Calculated properties

At the r²SCAN+rVV10 level, C$_8$H$_{15}$F$_3$N$_4$O$_4$ (space group P2$_1$) shows a formation energy of -0.6 eV/atom.